DFT results

Task: estimate the r²SCAN result for MgPd5Se (space group P4/mmm).
Answer: CIELAB lightness 82, CIELAB a* 3, yellowness (b*) 5 and CIE 1976 a,b chroma 6

Q: What does evGW0@r2SCAN give for a neutral Se vacancy defect (v_Se) (next to 1 Hg and 3 Zn) in HgZnSe₂ (space group #31) (32-atom cell)?
A: The computed width of the largest electronic gap close to E_F is 1.226 eV and the computed energy gap between occupied and unoccupied states is 1.226 eV.

Task: estimate the r2SCAN+rVV10 with HSE06 band edges result for a substitutional O impurity at the P site (O_P) in CuP₁₀ (space group #2) (site 2i at 0.25 0.91 0.55).
Answer: trap level E_t − E_v (0/1+) 1.03 eV, trap depth E_c − E_t (0/1+) 0.64 eV, trap level E_t − E_v (1-/0) 1.18 eV and trap depth E_c − E_t (1-/0) 0.50 eV

Q: What does r2SCAN with spin–orbit coupling give for n-type carriers in Sn(NH₂)₂F₂ (space group #12)?
A: The Seebeck coefficient S at T = 900 K and doping concentration 1e+18 cm⁻³ is -528 μV/K, the Seebeck coefficient S at T = 900 K and doping concentration 1e+19 cm⁻³ is -332 μV/K and the Seebeck coefficient S at T = 900 K and doping concentration 1e+20 cm⁻³ is -151 μV/K.